Simulation summary

formula	symmetry	functional	result
ordered Mg0.5Zn0.5Se0.5S0.5	P1	DFT-PBEsol	unit-cell volume 175.4 Å³; number of atoms in the cell 8; volume per atom 21.92 Å³
alpha-BiLi	-	vdW-DF-C09	unit-cell volume (2 atoms) 47.38 Å³
MgCuBO3	P2_1/m	r2SCAN+rVV10	unit-cell volume (12 atoms) 116.3 Å³
ordered Sn0.125Ge0.25Si0.625	Pmm2	r2SCAN+SOC	unit-cell volume (8 atoms) 179.0 Å³; volume per atom 22.37 Å³